* Zr5NiSb3 [P6_3/mcm], gold atom occupying a nickel lattice site (Au_Ni), 1 of 4 replaced: AM05 (remark: doubtful: it includes the strain energy of another functional's geometry) substitution energy -0.18 eV
* Sn5Ge5Si2 [Pm], indium atom occupying a germanium lattice site (In_Ge) (next to 1 Ge and 3 Sn), 1 of 10 replaced: DFT-HSE06 (remark: doubtful: it includes the strain energy of another functional's geometry) substitution energy 0.68 eV
* CaYAgS3 [C2/m], phosphorus atom occupying a sulfur lattice site (P_S) (next to 4 Ag and 2 Y), 1 of 18 replaced: SOGGA substitution energy 1.46 eV
* TaTi3Si2Ge2 [Pmm2], niobium atom occupying a tantalum lattice site (Nb_Ta), 1 of 4 replaced: PET-OMAD-S (machine-learned potential) substitution energy -0.27 eV
* Ba4Ga2O [P2_1/m], silicon atom occupying a gallium lattice site (Si_Ga) (7-fold site), 1 of 8 replaced: r2SCAN+SOC (remark: doubtful: it includes the strain energy of another functional's geometry) substitution energy -0.01 eV
* YScN2 [Cmmm], P substituting for N (site 4 of 4), 1 in 24: r2SCAN+rVV10 substitution energy 2.76 eV
* Hf2IrNi3Si4 [P-4m2], aluminum atom occupying a nickel lattice site (Al_Ni) (8-fold site), 1 of 12 replaced: r2SCAN+rVV10 substitution energy 0.77 eV
* Ba3Au2Zn2P4 [P-3m1], aluminum atom occupying a zinc lattice site (Al_Zn), 1 of 8 replaced: DFT (LDA) (remark: doubtful: it includes the strain energy of another functional's geometry) substitution energy -0.24 eV
* Pt3Al [P4/mbm], Ru substituting for Pt (site 1 of 3), 1 in 24: PET-OMat-S (machine-learned potential) substitution energy 1.08 eV
* tetragonal palladium monosulfide, bromine atom occupying a sulfur lattice site (Br_S), 1 of 16 replaced: optB86b-vdW (remark: doubtful: it includes the strain energy of another functional's geometry) substitution energy 0.74 eV
* La5GaTe8 [I-4], Ca substituting for La (site 2 of 2), 1 in 10: DFT-HSE06 (remark: doubtful: it includes the strain energy of another functional's geometry) substitution energy 1.61 eV